## AuScO2 [R-3m]
r²SCAN results
Au 5d orbital occupancy per atom: 9.5
mean energy of the filled gold 5d states measured from the valence band edge: -2.87 eV
Sc 3d orbital occupancy per atom: 1.2
mean energy of the filled scandium 3d states measured from the valence band edge: -4.44 eV
O 2p orbital occupancy per atom: 5.0
mean energy of the filled oxygen 2p states measured from the valence band edge: -4.26 eV

## Ti4GaSi7 [I-4m2]
r²SCAN results
Ti 3d orbital occupancy per atom: 3.2
centre of gravity of the occupied Ti 3d states with respect to the Fermi energy: -2.22 eV
Ga 4s orbital occupancy per atom: 1.1
centre of gravity of the occupied Ga 4s states with respect to the Fermi energy: -7.01 eV
Ga 4p orbital occupancy per atom: 2.3
centre of gravity of the occupied Ga 4p states with respect to the Fermi energy: -4.48 eV

## ScZrPd6 [P4/mmm]
r²SCAN results
Sc 3d orbital occupancy per atom: 1.7
centre of gravity of the occupied Sc 3d states with respect to the Fermi energy: -2.61 eV
Zr 4d orbital occupancy per atom: 2.8
centre of gravity of the occupied Zr 4d states with respect to the Fermi energy: -3.06 eV
Pd 4d orbital occupancy per atom: 9.3
centre of gravity of the occupied Pd 4d states with respect to the Fermi energy: -2.93 eV

## YSc2O4 [Cmcm]
r²SCAN results
Y 4d orbital occupancy per atom: 1.3
centre of gravity of the occupied Y 4d states with respect to the Fermi energy: -6.74 eV
Sc 3d orbital occupancy per atom: 1.4
centre of gravity of the occupied Sc 3d states with respect to the Fermi energy: -5.70 eV
O 2p orbital occupancy per atom: 5.0
centre of gravity of the occupied O 2p states with respect to the Fermi energy: -6.71 eV

## Ba2AgZn3Bi4 [P-4m2]
r2SCAN+rVV10 results
Ba 5p orbital occupancy per atom: 6.0
centre of gravity of the occupied Ba 5p states with respect to the Fermi energy: -14.54 eV
Ag 4d orbital occupancy per atom: 9.9
centre of gravity of the occupied Ag 4d states with respect to the Fermi energy: -5.12 eV
Zn 3d orbital occupancy per atom: 10
centre of gravity of the occupied Zn 3d states with respect to the Fermi energy: -7.88 eV

## Mo2FeB2 [P4/mbm]
r²SCAN results
Mo 4d orbital occupancy per atom: 5.2
centre of gravity of the occupied Mo 4d states with respect to the Fermi energy: -3.69 eV
Fe 3d orbital occupancy per atom: 6.6
centre of gravity of the occupied Fe 3d states with respect to the Fermi energy: -3.29 eV
B 2p orbital occupancy per atom: 2.5
centre of gravity of the occupied B 2p states with respect to the Fermi energy: -4.85 eV

## RbLi2F3 [I4/mmm]
r²SCAN results
Rb 4p orbital occupancy per atom: 5.9
mean energy of the filled rubidium 4p states measured from the valence band edge: -7.11 eV
F 2p orbital occupancy per atom: 5.8
mean energy of the filled fluorine 2p states measured from the valence band edge: -1.01 eV

## Ca2V2O7 [P-1]
r²SCAN results
V 3d orbital occupancy per atom: 2.9
mean energy of the filled vanadium 3d states measured from the valence band edge: -2.99 eV
O 2p orbital occupancy per atom: 4.9
mean energy of the filled oxygen 2p states measured from the valence band edge: -1.86 eV

## Y2MgPt2 [P4/mbm]
r²SCAN results
Y 4d orbital occupancy per atom: 2.1
centre of gravity of the occupied Y 4d states with respect to the Fermi energy: -2.81 eV
Pt 5d orbital occupancy per atom: 9.1
centre of gravity of the occupied Pt 5d states with respect to the Fermi energy: -3.53 eV

## Ba5AuIn4 [P4/mmm]
r²SCAN results
Ba 5p orbital occupancy per atom: 6.0
centre of gravity of the occupied Ba 5p states with respect to the Fermi energy: -14.09 eV
Au 5d orbital occupancy per atom: 9.9
centre of gravity of the occupied Au 5d states with respect to the Fermi energy: -4.32 eV
In 5s orbital occupancy per atom: 1.7
centre of gravity of the occupied In 5s states with respect to the Fermi energy: -5.01 eV

## C18H20O [P-1]
r2SCAN+rVV10 results
C 2p orbital occupancy per atom: 2.9
mean energy of the filled carbon 2p states measured from the valence band edge: -4.79 eV
H 1s orbital occupancy per atom: 0.7
mean energy of the filled hydrogen 1s states measured from the valence band edge: -5.46 eV
O 2p orbital occupancy per atom: 4.2
mean energy of the filled oxygen 2p states measured from the valence band edge: -4.72 eV

## ordered BaMg2Sn0.5Ge1.5 [P-4m2]
r²SCAN results
Ge 4s orbital occupancy per atom: 1.7
centre of gravity of the occupied Ge 4s states with respect to the Fermi energy: -8.04 eV
Ge 4p orbital occupancy per atom: 4.1
centre of gravity of the occupied Ge 4p states with respect to the Fermi energy: -1.82 eV

## Ti4Zn3Al [Pmmm]
r²SCAN results
Ti 3d orbital occupancy per atom: 3.1
centre of gravity of the occupied Ti 3d states with respect to the Fermi energy: -1.55 eV
Zn 3d orbital occupancy per atom: 9.9
centre of gravity of the occupied Zn 3d states with respect to the Fermi energy: -7.27 eV
Al 3p orbital occupancy per atom: 2.9
centre of gravity of the occupied Al 3p states with respect to the Fermi energy: -2.88 eV

## La4InGa2 [R-3m]
r²SCAN results
La 5d orbital occupancy per atom: 2.2
centre of gravity of the occupied La 5d states with respect to the Fermi energy: -1.48 eV
La 4f orbital occupancy per atom: 0.1
centre of gravity of the occupied La 4f states with respect to the Fermi energy: -0.91 eV
In 5s orbital occupancy per atom: 1.2
centre of gravity of the occupied In 5s states with respect to the Fermi energy: -5.39 eV

## NaBi(CO3)2 [C2/c]
r²SCAN results
Bi 6s orbital occupancy per atom: 1.9
mean energy of the filled bismuth 6s states measured from the valence band edge: -8.30 eV
Bi 6p orbital occupancy per atom: 1.3
mean energy of the filled bismuth 6p states measured from the valence band edge: -4.44 eV
C 2p orbital occupancy per atom: 1.4
mean energy of the filled carbon 2p states measured from the valence band edge: -6.00 eV

## Sc2Os5B4 [Pbam]
r²SCAN results
Sc 3d orbital occupancy per atom: 1.9
centre of gravity of the occupied Sc 3d states with respect to the Fermi energy: -3.37 eV
Os 5d orbital occupancy per atom: 6.9
centre of gravity of the occupied Os 5d states with respect to the Fermi energy: -3.94 eV
B 2p orbital occupancy per atom: 2.6
centre of gravity of the occupied B 2p states with respect to the Fermi energy: -5.57 eV